r2SCAN meta-GGA gives the (211) facet of cubic Mn₃Ge (space group Pm-3n) a work function of 4.03 eV.
r2SCAN meta-GGA gives the (100) facet of orthorhombic Y₃Co₂ (space group Pnnm) (top layer Y, then Co) a work function of 2.57 eV.
r2SCAN meta-GGA predicts that the (20-1) facet of monoclinic HfZr₅N₅ (space group C2/m) (top layer Zr₃N₂, then HfZr₂N₃) has a work function of 2.84 eV.
r2SCAN meta-GGA gives the (0001) facet of hexagonal Sr₃MnN₃ (space group P6₃/m) (film thickness 13.0 Å) (remark: doubtful) a work function of 2.56 eV.